crystal; space group; theory; result
Ba2AmMoO6; C2/m; r2SCAN+U; "orbital-resolved DOS at E_F for Ba 5d (eV⁻¹ per Ba atom) 0.002; orbital-resolved DOS at E_F for Am 6d (eV⁻¹ per Am atom) 0.007; orbital-resolved DOS at E_F for Am 5f (eV⁻¹ per Am atom) 0.23; orbital-resolved DOS at E_F for Mo 4d (eV⁻¹ per Mo atom) 0.029; orbital-resolved DOS at E_F for O 2p (eV⁻¹ per O atom) 0.009"
SrLaMg2; Fm-3m; r2SCAN; "orbital-resolved DOS at E_F for Sr 4d (eV⁻¹ per Sr atom) 0.75; orbital-resolved DOS at E_F for La 5d (eV⁻¹ per La atom) 1.64; orbital-resolved DOS at E_F for La 4f (eV⁻¹ per La atom) 0.15"
Sr6RhPt; Amm2; r2SCAN+rVV10; "orbital-resolved DOS at E_F for Sr 4d (eV⁻¹ per Sr atom) 0.54; orbital-resolved DOS at E_F for Rh 4d (eV⁻¹ per Rh atom) 0.32; orbital-resolved DOS at E_F for Pt 5d (eV⁻¹ per Pt atom) 0.092"
Pd2TaGa; P4/mmm; r2SCAN; "orbital-resolved DOS at E_F for Pd 4d (eV⁻¹ per Pd atom) 0.31; orbital-resolved DOS at E_F for Ta 5d (eV⁻¹ per Ta atom) 1.00; orbital-resolved DOS at E_F for Ga 4s (eV⁻¹ per Ga atom) 0.073; orbital-resolved DOS at E_F for Ga 4p (eV⁻¹ per Ga atom) 0.33"
SrBiMn2O6; Cm; r2SCAN+U; "orbital-resolved DOS at E_F for Sr 4d (eV⁻¹ per Sr atom) 0.003; orbital-resolved DOS at E_F for Bi 6s (eV⁻¹ per Bi atom) 0.004; orbital-resolved DOS at E_F for Bi 6p (eV⁻¹ per Bi atom) 0.004; orbital-resolved DOS at E_F for Mn 3d (eV⁻¹ per Mn atom) 0.29; orbital-resolved DOS at E_F for O 2p (eV⁻¹ per O atom) 0.069"
La5Pt2; C2/c; r2SCAN; "orbital-resolved DOS at E_F for La 5d (eV⁻¹ per La atom) 1.13; orbital-resolved DOS at E_F for La 4f (eV⁻¹ per La atom) 0.12; orbital-resolved DOS at E_F for Pt 5d (eV⁻¹ per Pt atom) 0.15"
BaInGe; P6_3/mmc; r2SCAN; "orbital-resolved DOS at E_F for Ba 5d (eV⁻¹ per Ba atom) 0.62; orbital-resolved DOS at E_F for In 5s (eV⁻¹ per In atom) 0.041; orbital-resolved DOS at E_F for In 5p (eV⁻¹ per In atom) 0.31; orbital-resolved DOS at E_F for Ge 4s (eV⁻¹ per Ge atom) 0.013; orbital-resolved DOS at E_F for Ge 4p (eV⁻¹ per Ge atom) 0.28"
Heusler ScCu2In; -; r2SCAN; "orbital-resolved DOS at E_F for Sc 3d (eV⁻¹ per Sc atom) 0.76; orbital-resolved DOS at E_F for Cu 3d (eV⁻¹ per Cu atom) 0.082; orbital-resolved DOS at E_F for In 5s (eV⁻¹ per In atom) 0.017; orbital-resolved DOS at E_F for In 5p (eV⁻¹ per In atom) 0.28"